Q: What does PET-OMat-S (machine-learned potential) give for Li6AsP (space group P-6m2)?
A: The unit-cell volume is 122.7 Å³ and the number of formula units Z is 1.